HgTe in C222 was studied in PET-OMat-S (machine-learned potential), where its unit cell volume equals 394.0 Å³ and its number of atoms in the cell equals 12.
SrRuS₃ in Pnma was studied in HSE (remark: doubtful), where its unit cell volume (Z = 4) equals 400.7 Å³ and its volume per atom equals 20.03 Å³.